Cd1 Nb1 Pd2 (P4/mmm) by DFT-r2SCAN -> unit-cell volume (4 atoms) 65.94 Å³
scheelite strontium tungstate (I4<sub>1</sub>/a) by DFT-r2SCAN -> unit-cell volume 354.1 Å³, number of atoms in the cell 24, volume per atom 14.76 Å³
Bi1 N1 Yb3 (Pm-3m) by DFT-r2SCAN -> unit-cell volume (5 atoms) 111.5 Å³
Cu1 Ga4 Mn1 Sc2 (Amm2) by DFT-r2SCAN -> unit-cell volume (16 atoms) 261.9 Å³, volume per atom 16.37 Å³
NaSnCl<sub>3</sub> (sodium tin trichloride) (R3c) by vdW-DF -> unit-cell volume (hexagonal axes) 904.4 Å³, number of atoms in the cell 30, volume per atom 30.15 Å³
Au1 V1 (P2<sub>1</sub>/m) by MACE-MPA-0 (machine-learned potential) (remark: doubtful) -> unit-cell volume 62.98 Å³, number of atoms in the cell 4, volume per atom 15.74 Å³
Bi1 Ge1 Sb1 Te4 (R3m) by rVV10 -> unit-cell volume (hexagonal axes, 21 atoms) 701.7 Å³
Pb3In2S6 (C2/m) by DFT-r2SCAN -> unit-cell volume (22 atoms) 555.9 Å³